DFT results

We ran r2SCAN+rVV10 on AgScTe2 [P-3m1] (at 300 K) and found that its cubic forces at classical thermal displacements percent of harmonic is 23, its four phonon percent of heat carrying phonons scattering is 23 and its tunnelling percent of conductivity is 15.

When Ni6IrZn3Ga2 [Pmmm] is calculated with DFT-r2SCAN, the shear modulus is 72 GPa and the Young's modulus is 192 GPa.

We ran AM05 on CsLi2Sb [No. 166] and found that its volume is 32 Å³ per atom.

We ran r2SCAN+rVV10 on CH4N2Te [P21212] (at 0.5 GPa) and found that its volume is 13 Å³ per atom.

We ran DFT-r2SCAN on Y8GeP3S4 [R-3m] and found that its elastic constant (C11) is 167 GPa, its elastic constant (C12) is 44.2 GPa, its elastic constant (C13) is 57.2 GPa, its elastic constant (C33) is 146 GPa, its elastic constant (C44) is 75.2 GPa and its elastic constant (C14) is -19.3 GPa.

When C20H20AsF6O4S12 [No. 2] is calculated with r2SCAN+rVV10, the wavelength (dip in reflectance) is 650 nm and the reflectance (dip in reflectance) is 8 %.

We ran HSE06 + spin-orbit coupling on conduction-band electrons in Li2P2S6 [No. 12] and found that its Seebeck coefficient at 900 K (doping 1e+18 per cm³) is -717 μV/K, its Seebeck coefficient at 900 K (doping 1e+19 per cm³) is -519 μV/K, its Seebeck coefficient at 900 K (doping 1e+20 per cm³) is -323 μV/K and its Seebeck coefficient at 900 K (doping 1e+21 per cm³) is -140 μV/K.

We ran DFT-r2SCAN on Pt5TlSi [P4/mmm] and found that its plasma frequency is 4.60 eV, its rms Fermi velocity is 5.49 ×10⁵ m/s, its resistivity times mean free path is 14.2 ×10⁻¹⁶ Ω m², its lowest plasma frequency is 3.97 eV, its highest plasma frequency is 4.89 eV and its resistivity times mean free path along best axis is 13.0 ×10⁻¹⁶ Ω m².